| compound | symmetry | system | theory | result |
|---|---|---|---|---|
| triclinic C$_{14}$H$_{15}$BrClN$_3$O$_3$ | P-1 | - | r²SCAN+rVV10 | absolute value of the nuclear quadrupole coupling constant of chlorine 71.9 MHz; frequency of the uppermost Cl NQR line 36.1 MHz |
| orthorhombic Sr$_4$PCl$_5$ | Immm | - | r²SCAN+rVV10 | energy separation between the two highest valence bands 0.16 eV |
| monoclinic Cs$_3$Au$_2$I | C2/m | C2/m ordering | PET-MAD-S 1.6 (machine-learned potential) | E$_{form}$ -0.8 eV/atom |
| orthorhombic CaRu$_2$O$_5$ | Cmcm | - | r²SCAN | calculated density 5.73 g/cm3; energy relative to competing phases 102 meV/atom; crystal binding energy relative to isolated atoms 5.25 eV/atom |